Computed values

DFT-r2SCAN run on thallium tetrachlorogallate (TlGaCl4) [Pnma, #62], (211) slab finished: surface energy = 0.1 J/m2
DFT-PBEsol run on MgCeSn2 [I-42m], (101) surface, 13.5 Å film finished: surface energy = 1.0 J/m2
DFT-r2SCAN run on NiAs-type manganese(II) selenide(10-12) slab finished: surface energy = 0.6 J/m2
DFT-r2SCAN run on FeMn2Pb3(010) slab [Cmmm, #65] finished: surface energy = 0.7 J/m2
DFT-PBEsol run on Ir3Rh(111) slab [Pm-3m, #221], 4.4 Å film finished: surface energy = 2.6 J/m2
DFT-r2SCAN run on IrNiO4(010) slab [Cmmm, #65], O-terminated, with NiIrO2 beneath finished: surface energy = 0.8 J/m2
DFT-HSE06 run on CrTa8(110) slab [I4/mmm, #139], 6.9 Å film (remark: doubtful: it includes the strain energy of another functional's geometry) finished: surface energy = 2.6 J/m2
DFT-r2SCAN run on pyrite-type stannic oxide(312) slab [Pa-3, #205] finished: surface energy = 1.6 J/m2